DFT results

With r²SCAN, we obtain for HfZrMnIr (F-43m) a plasma frequency of 2.89 eV, a rms Fermi velocity of 5.45 ×10⁵ m/s and a resistivity times mean free path of 34.7 ×10⁻¹⁶ Ω m². Calculations on SnSb<sub>2</sub>Te<sub>4</sub> (R-3m) (-1% uniaxial strain along [1-100]) with rVV10 yield a lowest optical phonon at the zone centre (negative if imaginary) of 32.86 cm⁻¹. With PBEsol+DMFT, we obtain for MnFe<sub>2</sub>Co<sub>4</sub>Pd<sub>2</sub> (P3m1) a largest lasting moment of a d shell in the paramagnet of 2.149 μB and a largest instantaneous moment of a d shell of 2.697 μB. With r²SCAN, we obtain for La<sub>6</sub>Mg<sub>5</sub>Bi (Cmmm) a unscreened plasma energy of free electrons of 2.02 eV, a least unscreened plasma energy over polarisations of 1.89 eV, a lowest plasmon of 10.76 eV, a plasmonic quality −ε1/ε2 at 633 nm of 0.33, a sunlight absorbed by an opaque piece of 41 % and a daylight through a 10 nm film of 28 %. With r2SCAN+rVV10, we obtain for AlGeTe3 (Cmc21) a states at the Fermi level per eV per atom of its element (Al 3p) of 0.054, a states at the Fermi level per eV per atom of its element (Ge 4s) of 0.34, a states at the Fermi level per eV per atom of its element (Ge 4p) of 0.082, a states at the Fermi level per eV per atom of its element (Te 5s) of 0.008 and a states at the Fermi level per eV per atom of its element (Te 5p) of 0.60. Calculations on Y4O4Se3 (Amm2) with r²SCAN yield an elastic constant (C44) of 49.1 GPa, an elastic constant (C55) of 7.6 GPa and an elastic constant (C66) of 61.4 GPa. With DD-r2SCANH, we obtain for a neutral lithium interstitial (Li<sub>i</sub>) in YGe<sub>2</sub>TaO<sub>8</sub> (I-4) (24-atom cell) a calculated widest gap near the Fermi level of 3.929 eV, a calculated gap between filled and empty levels of 0.000 eV, a net spin moment of the cell of 1 μB and a largest spin moment on one atom of 0.393 μB. With r²SCAN, we obtain for a (10-4)-oriented CaAlF<sub>5</sub> surface (P2<sub>1</sub>/c) (2 F termination above CaAlF) a surface energy of 0.6 J/m2.